monoclinic Sc₄Ge₂Br₃Cl (#8) was studied in r²SCAN+D3(BJ), where its unit cell volume equals 482.6 Å³ and its number of atoms in the cell equals 20. Within SCAN, hexagonal Hf₆InPb (#187) is found to have a unit cell volume (Z = 1) of 170.1 Å³ and a volume per atom of 21.27 Å³. Within PET-OMat-S (machine-learned potential), rhombohedral Zr₂WTa₃ (#166) is found to have a unit cell volume (hexagonal axes, Z = 3) of 360.2 Å³. Within GFN1-xTB (tight binding), 4H-Ag is found to have a unit cell volume (4 atoms) of 75.71 Å³ and a volume per atom of 18.93 Å³. Within PBE, Ni is found to have a unit cell volume (4 atoms) of 43.61 Å³ and a volume per atom of 10.90 Å³. AuGa3 (Amm2) was studied in PBEsol, where its unit cell volume (8 atoms) equals 142.2 Å³. Hf3Zr2S2Se8 (Cm) was studied in rVV10, where its unit cell volume equals 759.8 Å³ and its number of formula units Z equals 2. rhombohedral Hf₂Al₄C₅ (#166) was studied in HSE06, where its unit cell volume (hexagonal axes) equals 389.1 Å³ and its number of formula units Z equals 3. trigonal Hg₂ZnSb₂ (#156) was studied in TM (remark: doubtful: the cell isn't fully relaxed), where its unit cell volume (5 atoms) equals 124.5 Å³ and its volume per atom equals 24.90 Å³. monoclinic Nb₂TaRe (#10) was studied in PBEsol, where its unit cell volume equals 66.35 Å³, its number of formula units Z equals 1 and its volume per atom equals 16.59 Å³. orthorhombic NaCuZr₂Se₅ (#63) was studied in r²SCAN, where its unit cell volume equals 865.4 Å³ and its number of formula units Z equals 4. Within r²SCAN, orthorhombic Ca₂NbO₃N (#36) is found to have a unit cell volume (28 atoms) of 395.4 Å³. triclinic MgIn₂SeS₂Te (#1) was studied in SevenNet-0 (machine-learned potential), where its unit cell volume equals 205.0 Å³ and its number of formula units Z equals 1. triclinic MgZn₄Te₃Se₂ (#1) was studied in PBEsol, where its unit cell volume equals 264.6 Å³ and its number of formula units Z equals 1. Within HSE06, orthorhombic In₃Al₂P₄As (#44) is found to have a unit cell volume of 479.1 Å³ and a number of formula units Z of 2. rhombohedral GeO₂ (#155) was studied in PBE, where its unit cell volume (hexagonal axes, Z = 9) equals 524.2 Å³. Within r²SCAN, orthorhombic YBr₃ (#59) is found to have a unit cell volume of 279.6 Å³ and a number of atoms in the cell of 8. Ba2Rh2Si3Ge3 (C2) was studied in HSE06, where its unit cell volume equals 400.5 Å³ and its number of formula units Z equals 2. Within BLYP, cubic Li₂CuAs (#216) is found to have a unit cell volume of 227.1 Å³, a number of atoms in the cell of 16 and a volume per atom of 14.19 Å³. Within PET-OMat-S (machine-learned potential), tetragonal TaNbPt₄Al₆ (#139) is found to have a unit cell volume (24 atoms) of 375.8 Å³. Within r²SCAN, MgZr2O5 (Cmcm) is found to have a unit cell volume (32 atoms) of 430.7 Å³ and a volume per atom of 13.46 Å³. hexagonal CsKMg₂F₆ (#194) was studied in r²SCAN, where its unit cell volume equals 295.4 Å³ and its number of formula units Z equals 2. orthorhombic KNiInF₆ (#74) was studied in PBE+U, where its unit cell volume (Z = 4) equals 625.0 Å³. Within AM05, monoclinic In₂Ga₃AlN₆ (#8) is found to have a unit cell volume of 305.1 Å³ and a number of formula units Z of 2. trigonal GeGaSbSe (#156) was studied in optB86b-vdW (remark: doubtful: it relaxed to a cell whose proportions differ from the given one's by over 8%), where its unit cell volume (4 atoms) equals 109.2 Å³ and its volume per atom equals 27.29 Å³. Within r²SCAN, orthorhombic TlCa₂LuO₅ (#36) is found to have a unit cell volume of 497.5 Å³ and a number of formula units Z of 4. Within r²SCAN+rVV10, triclinic ZrS₂Br₂ (#2) is found to have a unit cell volume of 263.0 Å³ and a number of formula units Z of 2. monoclinic Hg₃NI₃ (#6) was studied in r²SCAN, where its unit cell volume (Z = 1) equals 221.7 Å³. triclinic TaAs₂ (#2) was studied in MACE-MPA-0 (machine-learned potential), where its unit cell volume equals 109.4 Å³, its number of formula units Z equals 2 and its volume per atom equals 18.24 Å³. Rb8H3S (R-3m) was studied in r²SCAN+rVV10, where its unit cell volume (hexagonal axes, 36 atoms) equals 1688 Å³. Within PBEsol, delafossite ScCuO2 (R-3m) is found to have a unit cell volume (hexagonal axes, Z = 3) of 150.4 Å³. Within HSE06, rhombohedral Pb₃HgSe₂Te₂ (#160) is found to have a unit cell volume (hexagonal axes, Z = 3) of 742.7 Å³ and a volume per atom of 30.94 Å³.